Computed values

At the r2SCAN level, La6N5F (C2/m, #12) shows a ħω_p of 3.96 eV, a square root of the mean-square Fermi velocity of 6.72 ×10⁵ m/s, a figure of merit ρ_0λ of 21.6 ×10⁻¹⁶ Ω m², a ħω_p,min of 3.71 eV, a Drude plasma energy (maximum over directions) of 4.14 eV and a resistivity–mean free path product along the best axis of 20.2 ×10⁻¹⁶ Ω m². At the r2SCAN level, Hf2Sc3N4 (C2/m, #12) shows a ħω_p of 2.94 eV, a square root of the mean-square Fermi velocity of 3.63 ×10⁵ m/s, a figure of merit ρ_0λ of 22.7 ×10⁻¹⁶ Ω m², a ħω_p,min of 2.60 eV, a Drude plasma energy (maximum over directions) of 3.20 eV and a resistivity–mean free path product along the best axis of 18.5 ×10⁻¹⁶ Ω m². At the r2SCAN level, LaAlGe (P63/mmc) shows a ħω_p of 2.49 eV, a square root of the mean-square Fermi velocity of 4.78 ×10⁵ m/s, a figure of merit ρ_0λ of 40.4 ×10⁻¹⁶ Ω m², a ħω_p,min of 2.16 eV, a Drude plasma energy (maximum over directions) of 2.64 eV and a resistivity–mean free path product along the best axis of 36.1 ×10⁻¹⁶ Ω m². According to r2SCAN, Al6InAg2Ca3 (R-3m, #166) has a ħω_p of 4.62 eV, a square root of the mean-square Fermi velocity of 6.95 ×10⁵ m/s, a figure of merit ρ_0λ of 16.8 ×10⁻¹⁶ Ω m², a ħω_p,min of 3.56 eV, a Drude plasma energy (maximum over directions) of 5.07 eV and a resistivity–mean free path product along the best axis of 14.3 ×10⁻¹⁶ Ω m². According to r2SCAN, NiScGe (Pnma, #62) has a ħω_p of 3.54 eV, a square root of the mean-square Fermi velocity of 4.11 ×10⁵ m/s, a figure of merit ρ_0λ of 16.9 ×10⁻¹⁶ Ω m², a ħω_p,min of 2.82 eV, a Drude plasma energy (maximum over directions) of 4.45 eV and a resistivity–mean free path product along the best axis of 10.6 ×10⁻¹⁶ Ω m². According to r2SCAN, ScHfZr2As4 (P2/m) has a ħω_p of 4.79 eV, a square root of the mean-square Fermi velocity of 6.38 ×10⁵ m/s, a figure of merit ρ_0λ of 14.6 ×10⁻¹⁶ Ω m², a ħω_p,min of 4.57 eV, a Drude plasma energy (maximum over directions) of 4.94 eV and a resistivity–mean free path product along the best axis of 13.8 ×10⁻¹⁶ Ω m². At the r2SCAN level, Pd2DySi2 (I4/mmm, #139) shows a ħω_p of 5.63 eV, a square root of the mean-square Fermi velocity of 7.06 ×10⁵ m/s, a figure of merit ρ_0λ of 11.2 ×10⁻¹⁶ Ω m², a ħω_p,min of 4.80 eV, a Drude plasma energy (maximum over directions) of 7.00 eV and a resistivity–mean free path product along the best axis of 7.62 ×10⁻¹⁶ Ω m². According to r²SCAN+rVV10, Cs3P2 (C2/c, #15) has a ħω_p of 0.89 eV, a square root of the mean-square Fermi velocity of 1.78 ×10⁵ m/s, a figure of merit ρ_0λ of 118 ×10⁻¹⁶ Ω m², a ħω_p,min of 0.68 eV, a Drude plasma energy (maximum over directions) of 1.17 eV and a resistivity–mean free path product along the best axis of 75.2 ×10⁻¹⁶ Ω m². At the r2SCAN level, Al3Ir2NiTiHf2 (Amm2, #38) shows a ħω_p of 1.61 eV, a square root of the mean-square Fermi velocity of 2.90 ×10⁵ m/s, a figure of merit ρ_0λ of 60.5 ×10⁻¹⁶ Ω m², a ħω_p,min of 0.73 eV, a Drude plasma energy (maximum over directions) of 2.49 eV and a resistivity–mean free path product along the best axis of 27.6 ×10⁻¹⁶ Ω m². According to r2SCAN, MAB phase AlMo2B2 has a ħω_p of 4.94 eV, a square root of the mean-square Fermi velocity of 5.24 ×10⁵ m/s, a figure of merit ρ_0λ of 11.0 ×10⁻¹⁶ Ω m², a ħω_p,min of 2.85 eV, a Drude plasma energy (maximum over directions) of 6.83 eV and a resistivity–mean free path product along the best axis of 5.94 ×10⁻¹⁶ Ω m². At the r2SCAN level, Al2ZnCu9 (P4/mmm, #123) shows a ħω_p of 8.17 eV, a square root of the mean-square Fermi velocity of 10.3 ×10⁵ m/s, a figure of merit ρ_0λ of 7.82 ×10⁻¹⁶ Ω m², a ħω_p,min of 7.86 eV, a Drude plasma energy (maximum over directions) of 8.32 eV and a resistivity–mean free path product along the best axis of 7.48 ×10⁻¹⁶ Ω m². At the r2SCAN level, Au3NbZr4 (P4/mmm, #123) shows a ħω_p of 3.64 eV, a square root of the mean-square Fermi velocity of 3.25 ×10⁵ m/s, a figure of merit ρ_0λ of 13.0 ×10⁻¹⁶ Ω m², a ħω_p,min of 2.66 eV, a Drude plasma energy (maximum over directions) of 4.04 eV and a resistivity–mean free path product along the best axis of 10.6 ×10⁻¹⁶ Ω m².